Computed values

Q: What does DFT (r2SCAN) give for NdK2P5O15 [No. 9]?
A: The bulk modulus is 52 GPa.

Task: estimate the PET-OMAD-S (machine-learned potential) result for NbHfTiC3 [No. 44].
Answer: bulk modulus 261 GPa

Q: What does r2SCAN+rVV10 give for Li3Au2In3 [R3m]?
A: The bulk modulus is 70 GPa.

Task: estimate the r2SCAN+rVV10 result for Cu2LaSr [No. 160].
Answer: bulk modulus 31 GPa